Q: What does optPBE-vdW give for the neutral barium vacancy (V_Ba) in BaRh2Zn2 intermetallic in I4/mmm, No. 139 (cell size N_atoms = 25)?
A: The DOS near E_F (about ±0.4 eV) is 0.622 states/eV per atom.

Q: What does PBEsol give for a tungsten dopant on a niobium site (W_Nb) in TiNbCo4Ag2 intermetallic in P-4m2, No. 115 (1 of 4 replaced)?
A: The DOS near E_F (about ±0.4 eV) is 0.760 states/eV per atom, the spin polarization near the Fermi level is -17.15 %, the net magnetic moment of the simulation cell (spin only) is 1.548 μB and the largest single-site spin moment (m_max) is 0.210 μB.

Task: estimate the TASK result for a neutral Sr vacancy in SrRu2BGe2 in P4/mmm (24-atom cell).
Answer: DOS near E_F (about ±0.4 eV) 0.184 states/eV per atom

Q: What does PBEsol+SOC give for TiCrRu6 intermetallic in P4/mmm, No. 123?
A: The DOS near E_F (about ±0.4 eV) is 1.117 states/eV per atom.

Task: estimate the rVV10 result for Sc4FeCo in I422.
Answer: DOS near E_F (about ±0.4 eV) 1.180 states/eV per atom

Task: estimate the TASK result for the neutral tantalum vacancy (V_Ta) (site 2 of 2) in Ta3Mo5 intermetallic in P4/mmm, No. 123 (cell size N_atoms = 32).
Answer: DOS near E_F (about ±0.4 eV) 0.637 states/eV per atom

Task: estimate the HSE06 result for W2Ir3RhAl2 intermetallic in I4mm, No. 107.
Answer: DOS near E_F (about ±0.4 eV) 0.185 states/eV per atom, Hill shear modulus 183.9 GPa, polycrystalline Young's modulus (Hill) 458.8 GPa, maximum zone-centre vibrational frequency of the computational cell 383.0 1/cm, formation energy referenced to the P4/mmm phases of WRh2Al and WIr2Al -4.902 meV per atom and Poisson's ratio (Voigt–Reuss–Hill average) 0.248

Q: What does WC give for AgCuAuI2Br2 in P-4, No. 81 (superlattice, 2/2 stacking)?
A: The DOS near E_F (about ±0.4 eV) is 0.710 states/eV per atom.

Task: estimate the r²SCAN+SOC result for a neutral carbon interstitial (C_i) in LaRhPdSbAs in P4/nmm, No. 129 (cell size N_atoms = 30).
Answer: DOS near E_F (about ±0.4 eV) 0.423 states/eV per atom

Task: estimate the r²SCAN+SOC result for the neutral yttrium vacancy (V_Y) in yttrium nickel indium silicide Y3NiIn3Si2 in P31m, No. 157 (cell size N_atoms = 27).
Answer: DOS near E_F (about ±0.4 eV) 0.414 states/eV per atom

Task: estimate the AM05 result for Ba3Pd7In2 in C2/m.
Answer: DOS near E_F (about ±0.4 eV) 0.423 states/eV per atom

Q: What does WC give for the scandium tantalum oxide Sc3TaO in Pm-3m, No. 221?
A: The DOS near E_F (about ±0.4 eV) is 1.145 states/eV per atom.

Q: What does r²SCAN+D3(BJ)+SOC give for an iodine dopant on a tellurium site (I_Te) in Cu2SiTe4 in I-42m, No. 121 (5% I substitution)?
A: The DOS near E_F (about ±0.4 eV) is 0.559 states/eV per atom.

Task: estimate the r2SCAN result for HfTiPt9In in I4/mmm (at 2 GPa).
Answer: DOS near E_F (about ±0.4 eV) 0.388 states/eV per atom

Q: What does AM05 give for the zirconium tantalum nitride Zr3Ta5N6 in C2/m, No. 12?
A: The DOS near E_F (about ±0.4 eV) is 0.451 states/eV per atom.

Q: What does OFR2 give for Rh6PdCu intermetallic in C2, No. 5?
A: The DOS near E_F (about ±0.4 eV) is 1.374 states/eV per atom.

Q: What does SOGGA give for a lithium dopant on a copper site (Li_Cu) in L12 PtCu3 (1 of 24 replaced)?
A: The DOS near E_F (about ±0.4 eV) is 0.476 states/eV per atom.

Task: estimate the HLE17 result for ZrIrSi in Pnma.
Answer: DOS near E_F (about ±0.4 eV) 0.616 states/eV per atom

Task: estimate the PBEsol result for Hg2SnGeAs4 in I-42m, No. 121.
Answer: DOS near E_F (about ±0.4 eV) 0.198 states/eV per atom, Hill shear modulus 21.56 GPa, polycrystalline Young's modulus (Hill) 57.52 GPa, single-crystal elastic constant C11 76.06 GPa, single-crystal elastic constant C12 47.34 GPa and single-crystal elastic constant C13 48.44 GPa

Q: What does optPBE-vdW give for a tin dopant on a magnesium site (Sn_Mg) (site 2 of 3) in BaCa2Mg9 intermetallic in C2/m, No. 12 (1 of 27 replaced)?
A: The DOS near E_F (about ±0.4 eV) is 0.627 states/eV per atom.

Q: What does r2SCAN give for Y3TaPt12 intermetallic in P4/mmm, No. 123?
A: The DOS near E_F (about ±0.4 eV) is 0.449 states/eV per atom.

Task: estimate the LDA result for a tungsten dopant on a molybdenum site (W_Mo) (site 2 of 2) in vanadium molybdenum tantalum sulfide VMo2TaS8 in Pmm2, No. 25 (1 of 4 replaced).
Answer: DOS near E_F (about ±0.4 eV) 0.526 states/eV per atom

Q: What does PBEsol give for a neutral silicon-on-magnesium antisite defect (Si_Mg) in magnesium lanthanum silicide Mg2LaSi2 in P4/mmm, No. 123 (cell size N_atoms = 40)?
A: The DOS near E_F (about ±0.4 eV) is 0.373 states/eV per atom.

Task: estimate the r2SCAN result for TaNbNi intermetallic in Cmmm, No. 65.
Answer: DOS near E_F (about ±0.4 eV) 0.842 states/eV per atom, maximum zone-centre vibrational frequency of the computational cell 244.2 1/cm and formation energy referenced to the Fmmm phases of Ta2Ni and Nb2Ni 0.140 meV per atom